Calculated properties

formula & symmetry & functional & result \\
\hline
SrRhCuGe2 & I-4m2 & DFT-r2SCAN & ρλ figure of merit along the worst transport axis 14.3 ×10⁻¹⁶ Ω m² \\
Nb2WAu & Cmmm & DFT-r2SCAN & ρλ figure of merit along the worst transport axis 15.2 ×10⁻¹⁶ Ω m² \\
Ba2PdZn6Al & R-3m & DFT-r2SCAN & ρλ figure of merit along the worst transport axis 25.1 ×10⁻¹⁶ Ω m² \\
SrAu4Si2 & Cmmm & DFT-r2SCAN & ρλ figure of merit along the worst transport axis 13.4 ×10⁻¹⁶ Ω m² \\
La2Pt3AuSb4 & P-4m2 & DFT-r2SCAN & ρλ figure of merit along the worst transport axis 49.3 ×10⁻¹⁶ Ω m² \\
SrMgZn2Ga2 & P-3m1 & DFT-r2SCAN & ρλ figure of merit along the worst transport axis 19.7 ×10⁻¹⁶ Ω m² \\
Au2In2Bi & Cmc21 & DFT-r2SCAN & ρλ figure of merit along the worst transport axis 22.9 ×10⁻¹⁶ Ω m² \\
Cu3Ni2RhO6 & C2/m & r2SCAN+U & ρλ figure of merit along the worst transport axis 32.3 ×10⁻¹⁶ Ω m²; spin polarization P of the electric current 100 % \\
SrPdAg & Cmcm & DFT-r2SCAN & ρλ figure of merit along the worst transport axis 24.5 ×10⁻¹⁶ Ω m² \\
Sc3As2 & P4/m & DFT-r2SCAN & ρλ figure of merit along the worst transport axis 55.6 ×10⁻¹⁶ Ω m²; spin polarization P of the electric current -18 % \\
PdAg5Au2 & Cm & DFT-r2SCAN & ρλ figure of merit along the worst transport axis 13.3 ×10⁻¹⁶ Ω m² \\
Y3IrGe3 & C2/m & DFT-r2SCAN & ρλ figure of merit along the worst transport axis 46.1 ×10⁻¹⁶ Ω m² \\
CaPt2InGe & P4/nmm & DFT-r2SCAN & ρλ figure of merit along the worst transport axis 20.1 ×10⁻¹⁶ Ω m² \\
BaMg2AuIn & I4mm & DFT-r2SCAN & ρλ figure of merit along the worst transport axis 18.9 ×10⁻¹⁶ Ω m² \\
Ti6IrZn5 & Cmmm & DFT-r2SCAN & ρλ figure of merit along the worst transport axis 29.2 ×10⁻¹⁶ Ω m² \\
VCu5Zn4 & P4/mmm & DFT-r2SCAN & ρλ figure of merit along the worst transport axis 30.6 ×10⁻¹⁶ Ω m² \\
La2Pt4InGe3 & P-4m2 & DFT-r2SCAN & ρλ figure of merit along the worst transport axis 39.5 ×10⁻¹⁶ Ω m² \\
Tl8Pb & I4/mmm & DFT-r2SCAN & ρλ figure of merit along the worst transport axis 12.7 ×10⁻¹⁶ Ω m² \\
Zr3Co2AuAl3 & P-62m & DFT-r2SCAN & ρλ figure of merit along the worst transport axis 414 ×10⁻¹⁶ Ω m² \\
Au2AgGa & P4/mmm & DFT-r2SCAN & ρλ figure of merit along the worst transport axis 11.6 ×10⁻¹⁶ Ω m² \\
V2AuC & R-3m & DFT-r2SCAN & ρλ figure of merit along the worst transport axis 19.7 ×10⁻¹⁶ Ω m² \\
CoNiCu & P4/nmm & DFT-r2SCAN & ρλ figure of merit along the worst transport axis 9.43 ×10⁻¹⁶ Ω m²; spin polarization P of the electric current 53 % \\
SrPt5Au7 & Imm2 & DFT-r2SCAN & ρλ figure of merit along the worst transport axis 18.8 ×10⁻¹⁶ Ω m² \\
LiPa8S17 & C2/m & DFT-r2SCAN & ρλ figure of merit along the worst transport axis 411 ×10⁻¹⁶ Ω m²; spin polarization P of the electric current 100 % \\